Calculated properties

| Crystal | Symmetry | Functional | Remark | Result |
|---|---|---|---|---|
| Y₆Co₂In | Immm | DFT (r2SCAN) | - | magnetic moment per formula unit 0.38 μB |
| HoTi₃Sn | I4/mmm | DFT (r2SCAN) | 4f moments left out | net magnetic moment 0.00 μB/formula unit |
| Mg₃₁PdGe₁₆ | I-43m | B3LYP | - | total magnetic moment per formula unit 0.00 μB |
| K₂SiP₂ | Ibam | DFT (PBE) | - | magnetic moment 0.00 μB per formula unit |
| vacancy-ordered double perovskite Cs₂RuBr₆ | - | OFR2 | other calculations of this phase find no net moment | net magnetic moment 2.00 μB/formula unit |
| Al₉Sb₈N | P1 | DFT (r2SCAN) | - | net magnetic moment per f.u. 0.00 μ_B |
| Cs5LiS3 | Pm | DFT (r2SCAN) | - | magnetic moment per formula unit 0.00 μB |
| Sr7Ru2O12 | R32 | DFT (r2SCAN) | - | magnetic moment per formula unit 0.00 μB |